{"formula": "B2 CoHf", "sg": "Pm3̄m, No. 221", "xc": "PBEsol+DMFT", "electronic heat capacity coefficient γ [mJ/(mol K²)]": 8.748}